Simulation summary

| compound | space group | functional | result |
|---|---|---|---|
| antifluorite K2Te | - | PET-OMat-S (machine-learned potential) | unit cell volume 558.5 Å³; number of formula units Z 4; volume per atom 46.54 Å³ |
| Zr13Bi3 | Amm2 | r2SCAN meta-GGA | unit cell volume (32 atoms) 755.8 Å³ |
| Cd8SSe3Te4 | C2/m | optB88-vdW | unit cell volume 843.5 Å³; number of atoms in the cell 32 |
| K2Cu2TiS4 | P42/mcm | r2SCAN meta-GGA | unit cell volume (18 atoms) 393.5 Å³ |
| PdPtGe | P-62m | r2SCAN meta-GGA | unit cell volume (9 atoms) 138.0 Å³ |
| HgCdO2 | P63/mmc | r2SCAN+rVV10 | unit cell volume 129.0 Å³; number of atoms in the cell 8 |
| Hf3Zr5N8 | P3m1 | MACE-MPA-0 (machine-learned potential) | unit cell volume 192.6 Å³; number of formula units Z 1 |
| ScBiO3 | Cc | PET-OMat-S (machine-learned potential) | unit cell volume (40 atoms) 563.7 Å³ |
| CsBr | P63/mmc | r2SCAN meta-GGA | unit cell volume 243.7 Å³; number of atoms in the cell 4; volume per atom 60.92 Å³ |
| TiCo2NiSi2 | Pmn21 | MACE-MPA-0 (machine-learned potential) | unit cell volume (12 atoms) 144.4 Å³; volume per atom 12.03 Å³ |
| SrFI | P4/nmm | SevenNet-0+D3(BJ) (machine-learned potential) | unit cell volume 159.6 Å³; number of formula units Z 2 |
| PdNi2 | C2/c | PET-OMat-S (machine-learned potential) | unit cell volume (Z = 4) 148.9 Å³ |
| Al8PAs5Sb2 | R3m | HSE06 hybrid DFT | unit cell volume (hexagonal axes) 1156 Å³; number of formula units Z 3 |
| SeO2 | P212121 | r2SCAN meta-GGA | unit cell volume (Z = 4) 184.3 Å³ |
| SnGe4SiN8 | I-4 | PET-OMat-S (machine-learned potential) | unit cell volume 335.0 Å³; number of atoms in the cell 28; volume per atom 11.96 Å³ |
| TaSi2C3 | P3m1 | DFT (PBEsol) | unit cell volume 69.31 Å³; number of atoms in the cell 6 |